Calculated properties

- monoclinic Al₇BN₈ (space group Cm), Mg interstitial defect: r2SCAN with HSE06 band edges (2+/+) double donor level above the valence band 2.93 eV, (2+/+) double donor level below the conduction band 2.15 eV
- tetragonal BiAg₃O₃ (space group I4₁), Bi antisite on the Ag site, site 8b at 0.03 0.59 0.12: DD-RSH-CAM (remark: further charges may be stable) (2+/0) transition level above the valence band 2.02 eV, (2+/0) transition level below the conduction band 0.95 eV, (0/2-) transition level above the valence band 2.07 eV, (0/2-) transition level below the conduction band 0.90 eV